| Formula | Space group | Method | Result |
|---|---|---|---|
| Hf<sub>5</sub>N<sub>6</sub>H<sub>2</sub> | P-3m1, no. 164 | r²SCAN | conventional cell volume 141.6 Å³; number of atoms in the cell 13 |
| Hg4Se3Te | R3m | r²SCAN | conventional cell volume (hexagonal axes) 744.0 Å³; number of formula units Z 3; volume per atom 31.00 Å³ |
| Te4O6Cl3F | P1 | rev-vdW-DF2 | unit cell volume (14 atoms) 261.1 Å³ |
| LaLu3S4 | Pm-3m | PBE | cell volume V (8 atoms) 169.5 Å³ |
| sodium lutetium sulfide | R-3m, no. 166 | PET-OMat-S (machine-learned potential) | volume of the unit cell (hexagonal axes, Z = 3) 263.4 Å³ |
| Ta4V4Ga3Ge | P2/m | HSE06 | unit cell volume 180.4 Å³; number of formula units Z 1 |
| Na<sub>2</sub>LiSc<sub>3</sub>S<sub>6</sub> | P2/m, no. 10 | PBEsol | cell volume V (12 atoms) 214.8 Å³ |
| Pb<sub>2</sub>CdSnSe<sub>4</sub> | R3m, no. 160 | HSE06 | cell volume V (hexagonal axes) 651.1 Å³; number of formula units Z 3 |
| V3Fe | Pm-3n | AM05 | cell volume (8 atoms) 96.48 Å³ |
| Cu<sub>5</sub>Sn | Cmmm, no. 65 | MACE-MPA-0 (machine-learned potential) | unit-cell volume (Z = 2) 163.2 Å³ |
| Sr<sub>2</sub>InSn<sub>3</sub> | Cm, no. 8 | r²SCAN | conventional cell volume (Z = 2) 371.9 Å³ |
| KSbS2 | C2/c | PBE | cell volume V 498.9 Å³; number of atoms in the cell 16; volume per atom 31.18 Å³ |
| L12 TaCo<sub>3</sub> | Pm-3m, no. 221 | r²SCAN | volume of the conventional unit cell 47.40 Å³; number of formula units Z 1; volume per atom 11.85 Å³ |
| Pd2PtIn3 | P-3m1 | r²SCAN+rVV10 | volume of the conventional unit cell (6 atoms) 103.9 Å³ |
| L12 AuCu3 | Pm-3m | MACE-MPA-0 (machine-learned potential) | conventional cell volume (Z = 1) 54.40 Å³ |
| In<sub>4</sub>SnSe<sub>8</sub> | R3m, no. 160 | PBEsol | cell volume (hexagonal axes) 1041 Å³; number of atoms in the cell 39 |
| Pu2SOBr2 | P-4m2 | SevenNet-l3i5 (machine-learned potential) | volume of the unit cell 133.2 Å³; number of formula units Z 1 |
| ordered inverse spinel zinc orthostannate | P4<sub>1</sub>22, no. 91 | r²SCAN | cell volume V (28 atoms) 324.0 Å³ |
| CsKAgInBr6 | F-43m | SevenNet-l3i5 (machine-learned potential) | unit cell volume (40 atoms) 1389 Å³ |
| ScTi<sub>3</sub>N<sub>5</sub> | Cm, no. 8 | r²SCAN | volume of the conventional unit cell (Z = 2) 205.4 Å³ |
| A15 Nb3Ge | Pm-3n | revPBE | cell volume V (Z = 2) 139.4 Å³; volume per atom 17.42 Å³ |
| tetragonal scheelite bismuth vanadate | - | vdW-DF3-opt2 | conventional cell volume (24 atoms) 307.2 Å³ |
| beta-sodium azide | - | PET-OMat-S (machine-learned potential) | unit cell volume (hexagonal axes) 182.4 Å³; number of formula units Z 3 |
| Y3ScO6 | P3m1 | PBEsol | unit cell volume 126.6 Å³; number of formula units Z 1 |
| Ti<sub>3</sub>Pd<sub>5</sub> | P4/mmm, no. 123 | BEEF-vdW | conventional cell volume 127.3 Å³; number of formula units Z 1 |
| Y<sub>2</sub>AuPb | P2<sub>1</sub>/m, no. 11 | PBEsol | unit cell volume 205.7 Å³; number of formula units Z 2 |
| HgZnSn<sub>2</sub>Sb<sub>4</sub> | Fmm2, no. 42 | MACE-MPA-0 (machine-learned potential) | cell volume 1089 Å³; number of atoms in the cell 32 |
| K<sub>2</sub>Bi<sub>4</sub>S<sub>7</sub> | C2/c, no. 15 | r²SCAN | unit cell volume 1524 Å³; number of formula units Z 4; volume per atom 29.31 Å³ |
| Pb<sub>2</sub>SnS<sub>3</sub> | I4/mmm, no. 139 | PBEsol | volume of the conventional unit cell 300.1 Å³; number of formula units Z 2 |
| Cu<sub>2</sub>CdSiS<sub>2</sub>Se<sub>2</sub> | C2, no. 5 | PET-OMat-S (machine-learned potential) | unit cell volume 338.8 Å³; number of formula units Z 2 |
| B<sub>2</sub>AlSb<sub>3</sub> | I-4m2, no. 119 | r²SCAN | unit cell volume (12 atoms) 260.4 Å³ |
| Rb<sub>4</sub>K<sub>8</sub>SbAsBi<sub>2</sub> | Imm2, no. 44 | MACE-MPA-0+D3(BJ) (machine-learned potential) | cell volume V (32 atoms) 1373 Å³ |